Calculated properties

Na3VB6O13 (P2_12_12_1) by HSEsol → formation energy -2.52 eV/atom
Eu2GeO4(CO3) (P-1) by r2SCAN meta-GGA → onset of opposite-spin states below the top of the valence band 0.15 eV, E_CBM(opposite spin) − E_CBM 3.94 eV
SrReTeO6 (P312) by r2SCAN meta-GGA → atomic volume 14.8 Å^3/atom
Ti3AuN (Pm-3m), (100) facet by GGA-PBEsol → specific surface energy 2.20 J/m^2
Ba3Al3As5 (R-3c), interstitial Al (Al_{i}), at the chemical potential limit most favorable to the defect by r2SCAN+rVV10 with HSE06 band edges → E_form (E_F at midgap) 1.68 eV
SrO4 (P2/m) by DFT-LDA → lowest optical-branch frequency at the BZ center (negative for an imaginary mode) 22.02 1/cm
ζ-V2O5 (C2/m), species: Si by r2SCAN+U → −ΔE_rxn with Si(s) 6.85 eV per Si atom, first-stage gravimetric Si uptake capacity 5.4 %
Si2H6Se (P4_32_12) by r2SCAN+rVV10 → conduction-band effective mass parallel to the ab plane 1.1 m_e, effective mass of electrons along the crystallographic c axis 1.1 m_e
B1 TbSb, Mössbauer signal from 121Sb nuclei by r2SCAN+rVV10 → antimony isomer shift referenced to InSb 1.41 mm/s, Mössbauer quadrupole coupling of antimony 0.00 mm/s
C10H28Cl2N2O2S2 (P-1) by r2SCAN+rVV10 → 2p-projected electron count per N site in the occupied bands 3.9, nitrogen 2p band centre (filled states only, valence band top at zero) -7.33 eV, 3p-projected electron count per S site in the occupied bands 2.7, sulfur 3p band centre (filled states only, valence band top at zero) -4.40 eV, 3p-projected electron count per Cl site in the occupied bands 5.7, chlorine 3p band centre (filled states only, valence band top at zero) -0.80 eV
BaAu2F8 (I-4) by r2SCAN meta-GGA → average self-force constant of Ba 86 N/m, average self-force constant of Au 588 N/m, average self-force constant of F 146 N/m
Cs2CuVSe4 (Fddd) by r2SCAN+rVV10 → mean Bader charge on cesium atoms 0.80 e, mean Bader charge on copper atoms 0.39 e, mean Bader charge on vanadium atoms 1.42 e, mean Bader charge on selenium atoms -0.85 e
C30H28Cu2N6O12 (P-1) by r2SCAN+rVV10 → formation energy -0.36 eV/atom
TbYSb2 (P-3m1), (01-11) surface by r2SCAN+rVV10 → workfunction 3.11 eV
Sc2C (P-3m1), biaxial ε_∥ = -2.25%, (0001) plane by OFR2 → calculated electronic band gap 0.00 eV
La3BeAlS7 (P63), Li on Be's site by HSE06 hybrid DFT → (+/−) transition level above the valence band 0.62 eV, (+/−) transition level below the conduction band 2.38 eV
TiNbMoCu5 (P4/mmm) by PET-OMat-S (machine-learned potential) → incompressibility 154 GPa
Y3Co2Ga4 (C2/m) by r2SCAN meta-GGA → incompressibility 83 GPa
BaHgPaBr6 (P-31c) by r2SCAN+rVV10 → spacing between the uppermost valence band and the next one of like spin 0.00 eV, absolute VBM↑–VBM↓ separation 0.60 eV
ZnC (P63/mmc) by r2SCAN+rVV10 → electric field gradient V_zz at Zn 10.4 ×10²¹ V/m², Zn quadrupolar asymmetry parameter η_Q 0.00, magnitude of e²qQ/h at the Zn site 30.7 MHz, Zn NQR frequency ν_NQR (highest line) 9.21 MHz
Cs2IrCl2F4 (I4/mmm) by r2SCAN+rVV10 → 2p-projected electron count per F site in the occupied bands 5.6, fluorine 2p band centre (filled states only, valence band top at zero) -4.64 eV
Nb5Si3 (I4/mcm) by r2SCAN meta-GGA → niobium 4d density of states at the Fermi energy per eV per niobium atom 0.53, silicon 3p density of states at the Fermi energy per eV per silicon atom 0.071
Sc3ZrAs2 (P-4m2) by GGA-PBEsol → average DOS within approximately ±0.2 eV of the Fermi level 0.834 states/eV per atom, isotropic shear modulus μ (Hill approximation) 55.56 GPa, Hill-averaged Young's modulus 140.2 GPa, single-crystal elastic constant C11 148.3 GPa, single-crystal elastic constant C12 63.20 GPa, single-crystal elastic constant C13 64.06 GPa
CdGeN2 (I-42d), vacancy on the Cd sublattice (V_{Cd}) by HSE06 hybrid DFT → (−/2−) double acceptor level above the valence band 1.22 eV, (−/2−) double acceptor level below the conduction band 0.80 eV
Sr2Nb5O9(001) [P4/mmm] deposited on Rh2S3(100) [Pbcn] by r2SCAN+rVV10 → shortest nearest-neighbour distance across the interface 2.61 angstrom, interface dipole potential step ΔV -3.61 eV
Fe6IrO12 (R-3) by r2SCAN meta-GGA → calculated lowest direct bandgap 0.27 eV
Nb on top of ZnSe(110) by r2SCAN with HSE06 band edges (remark: this method failed a lab check: a barrier's change between two contacts on one III–V crystal; this method failed a lab check: a barrier's change between two nitrides or other such compounds on Si or Ge) → Schottky barrier height for electrons 0.697 eV, Schottky barrier height for holes 1.59 eV
CsSbO3 (R-3) by r2SCAN meta-GGA → atomic volume 20.0 Å^3/atom
Hf2ZrRh3 (P-3m1) by r2SCAN meta-GGA → real relative permittivity (n² − k²) at 633 nm -5.5, optical dielectric constant (imaginary part, 633 nm) 14
TlDyS2 (R-3m) by r2SCAN+rVV10 shifted to the HSE06 gap (remark: 4f levels left out) → calculated absorption threshold measured from the band-gap energy 1.18 eV, E_onset (direct absorption, α = 10/μm) 3.70 eV, direct contribution to the absorption coefficient at 589 nm 0.00 per μm, limiting efficiency of a 0.5-micrometre-thick solar cell based on the direct absorption spectrum 1.5 %
In5PAs3Sb (Imm2), (100) facet, slab thickness = 8.7 Å by r2SCAN meta-GGA → surface IP 4.92 eV
ZrTe3(001) [P2_1/m] contact to CaIn2P2(10-10) [P6_3/mmc] by r2SCAN+rVV10 with HSE06 band edges (remark: this method failed a lab check: a barrier's change between two metals on one substrate) → Schottky barrier height for electrons 1.52 eV, Schottky barrier height for holes -0.38 eV